According to r2SCAN+U, ZnMn3Nb2O9 [P3c1] has a unit cell volume of 346.2 Å³ and a number of atoms in the cell of 30.
According to HSE06+D3(BJ), HfZrTiS6 (hafnium zirconium titanium sulfide) [#146] has a cell volume (hexagonal axes, Z = 3) of 545.0 Å³ and a volume per atom of 20.19 Å³.
According to r²SCAN, BaAgF6 (barium silver fluoride) [#166] has a volume of the unit cell (hexagonal axes, 24 atoms) of 352.3 Å³.
According to r²SCAN, TiS [P-6m2] has a conventional cell volume (2 atoms) of 29.72 Å³.
At the GGA-PBEsol level, LiF (lithium fluoride) [#225] shows a unit cell volume of 64.15 Å³ and a number of formula units Z of 4.
According to r²SCAN, CaHgO2 (calcium mercury oxide) [#166] has a unit cell volume (hexagonal axes, 12 atoms) of 207.5 Å³ and a volume per atom of 17.29 Å³.
According to MACE-MPA-0 (machine-learned potential), IrCoSi4 (iridium cobalt silicide) [#166] has a unit cell volume (hexagonal axes, Z = 6) of 515.9 Å³ and a volume per atom of 14.33 Å³.
According to r²SCAN, Ga4NAs2Sb [#160] has a volume of the unit cell (hexagonal axes) of 510.5 Å³ and a number of formula units Z of 3.
At the r²SCAN level, Ag2LiInBr2Cl4 [#1] shows a volume of the unit cell (10 atoms) of 254.5 Å³ and a volume per atom of 25.45 Å³.
According to PET-OMAD-S (machine-learned potential), InGaAlP3 (indium gallium aluminum phosphide) [#156] has a volume of the conventional unit cell of 131.6 Å³ and a number of formula units Z of 1.
At the LDA level, PbHfSe3 (lead hafnium selenide) [#38] shows a cell volume of 275.0 Å³ and a number of formula units Z of 2.
According to GGA-PBEsol, calcite-type InBO3 has a unit-cell volume (hexagonal axes, 30 atoms) of 314.0 Å³ and a volume per atom of 10.47 Å³.
According to PET-OMAD-S (machine-learned potential), Hf3TaAl2C2 (hafnium tantalum aluminum carbide) [#187] has a unit cell volume (16 atoms) of 250.6 Å³.
According to r2SCAN+U, Ba4Fe3NbO12 [R-3m] has a unit cell volume (hexagonal axes, Z = 3) of 816.6 Å³.
At the r²SCAN level, AuInBi intermetallic [#12] shows a unit-cell volume (Z = 4) of 317.6 Å³.
At the r2SCAN+U level, PbBiCrTiO6 [#146] shows a unit-cell volume (hexagonal axes, 30 atoms) of 363.9 Å³ and a volume per atom of 12.13 Å³.
At the PET-OMAD-S (machine-learned potential) level, SnSi5 [P3m1] shows a unit cell volume (Z = 1) of 132.9 Å³.
According to SOGGA11, Au8Zn2Ga intermetallic [#12] has a unit-cell volume (22 atoms) of 371.0 Å³.
According to GGA-PBEsol, NaLiSeO4 [#82] has a cell volume of 209.5 Å³, a number of atoms in the cell of 14 and a volume per atom of 14.97 Å³.
At the GGA-PBEsol level, Sr2ScTaO6 [P4/mmm] shows a unit cell volume (Z = 1) of 132.1 Å³.
According to PET-OMAD-S (machine-learned potential), Ga2InNSbAs [#8] has a unit-cell volume of 256.9 Å³ and a number of formula units Z of 2.
At the PET-OMAD-S (machine-learned potential) level, ordered In0.2Al0.8Sb [#119] shows a unit cell volume (20 atoms) of 602.9 Å³.
According to r²SCAN, SrRu3O9 (strontium ruthenium oxide) [#164] has a unit-cell volume (Z = 2) of 370.5 Å³ and a volume per atom of 14.25 Å³.
According to PBEsol+D3(BJ), Ga6AlSb2As5 [#8] has a cell volume V (28 atoms) of 674.1 Å³.
At the r2SCAN+rVV10 level, Ag2ZrTe3 (silver zirconium telluride) [#12] shows a volume of the unit cell of 666.7 Å³ and a number of formula units Z of 4.
At the GGA-PBEsol level, MgS2 (magnesium sulfide) [#205] shows a unit-cell volume (12 atoms) of 222.9 Å³.
According to r2SCAN+rVV10, OsSbSe [#14] has a unit-cell volume of 239.4 Å³ and a number of atoms in the cell of 12.
At the r²SCAN level, Sr2Ca3O5 [P-3m1] shows a unit-cell volume of 905.4 Å³, a number of formula units Z of 6 and a volume per atom of 15.09 Å³.
At the GGA-PBEsol level, NiCu2 intermetallic [#71] shows a unit cell volume (6 atoms) of 65.33 Å³.
According to rSCAN, Sc2AsPO6 [R3m] has a unit-cell volume (hexagonal axes, Z = 3) of 428.9 Å³.
According to rev-vdW-DF2, BaCu2GeS4 [#152] has a volume of the conventional unit cell (Z = 3) of 519.8 Å³.
According to r2SCAN+rVV10, CuTeSeCl [#14] has a unit cell volume (Z = 4) of 399.2 Å³.